- V6WFe in P4/mmm: DFT-PBEsol average volume per atom 12.9 A^3/atom
- C15b MgYNi<sub>4</sub>: HSEsol average volume per atom 13.5 A^3/atom
- NpAl3 in Pm-3m, +3% uniaxial strain along [110]: SCAN+rVV10 (remark: not the ground state) average volume per atom 18.9 A^3/atom
- BaCaPBr in R3m, No. 160: PET-OMat-S+D3(BJ) (machine-learned potential) average volume per atom 31.2 A^3/atom